[r²SCAN+U+rVV10] KMnBr2Cl [P4/mmm]: magnetic moment = 0.00 μB/formula unit
[r²SCAN] monoclinic Lu₂O₂(O₂) [C2/m, #12]: net magnetic moment = 0.00 μB per formula unit
[r²SCAN] triclinic Li₃Sr₄Mg₃Ga₄Al₆N₁₅ [P1, #1]: net moment = 0.00 μB/formula unit
[rVV10] trigonal VZr₂S₆ [P-31m, #162] (remark: another spin order may be lower): magnetic moment per formula unit = 1.00 μB
[SCAN+rVV10] CuAgBiF8 [Cm] (remark: another spin order may be lower): total spin moment per formula unit = 1.15 μB
[r²SCAN+rVV10] triclinic CsHg₂AuI₆ [P1, #1]: total spin moment per formula unit = 0.00 μB
[CAM-B3LYP] monoclinic VCrCl₄I₂ [C2/m, #12] (remark: not the ground state): total magnetic moment = 5.00 μB per formula unit
[r²SCAN+rVV10] monoclinic AgSbBr₄ [C2/c, #15]: total magnetization per formula unit = 0.00 μB
[r²SCAN] Heusler Fe₂VSi: magnetic moment = 0.00 μB per formula unit
[r²SCAN] Na3Pt2 [R-3c] (remark: the magnetic order is undecided): total spin moment = 0.00 μB/formula unit
[HSEsol] triclinic Cs₂NaP₇ [P1, #1]: total magnetic moment = 0.00 μB per formula unit
[r²SCAN+U] Cs2LiCr3F12 [R-3m]: magnetic moment per formula unit = 9.0 μB